r²SCAN+U gives monoclinic ZnMn2(PO4)2 [No. 15] a Zn 3d orbital occupancy per atom of 10, an occupied Zn 3d band center relative to the valence band maximum of -5.47 eV, a Mn 3d orbital occupancy per atom of 5.2, an occupied Mn 3d band center relative to the valence band maximum of -2.43 eV, a P 3p orbital occupancy per atom of 1.0 and an occupied P 3p band center relative to the valence band maximum of -6.40 eV. DFT (r2SCAN) predicts that K3InSi2O7 [P63/mmc] has a Si 3p orbital occupancy per atom of 0.9, an occupied Si 3p band center relative to the valence band maximum of -3.84 eV, an O 2p orbital occupancy per atom of 5.2 and an occupied O 2p band center relative to the valence band maximum of -2.18 eV. r²SCAN shifted to the HSE06 gap gives TlMgRuF6 [Cm] a refractive index at 589 nm normal to the bc plane of 1.62, a refractive index along the b axis at 589 nm of 1.65 and a refractive index for 589 nm light polarised parallel to the c-axis of 1.84. r²SCAN+rVV10 gives monoclinic Y4PtTe2Se [No. 10] a compression modulus of 67 GPa. r²SCAN+rVV10 with HSE06 band edges gives a fluorine-on-sulfur substitution (F(S)) in hexagonal ordered W0.5Mo0.5S2 [No. 187] (site 2g at 0 0 0.38) a donor level (+/0) above Ev of 0.50 eV, a donor level (+/0) below Ec of 0.87 eV, an acceptor level (0/-) above Ev of 1.36 eV and an acceptor level (0/-) below Ec of 0.01 eV. r²SCAN+rVV10 predicts that tetragonal Cs3PdCl7 [No. 127] has an E above hull of 34 meV atom⁻¹, an atomisation energy per atom of 3.10 eV atom⁻¹ and a D_calc of 3.66 g/cc. r²SCAN+U and HSE06 predicts that V2(SO4)3 [C2/c] has a low-frequency dielectric constant of 8.9. r²SCAN+SOC predicts that hole transport in monoclinic K2Se2O7 [No. 15] (remark: The holes are so heavy that they may hop rather than move in bands, which the calculation assumes) has a maximum S²σ/τ at 300 K of 3.4 ×10¹⁰ W/(m K² s), a maximum S²σ/τ at 600 K of 3.7 ×10¹⁰ W/(m K² s) and a maximum S²σ/τ at 900 K of 3.4 ×10¹⁰ W/(m K² s).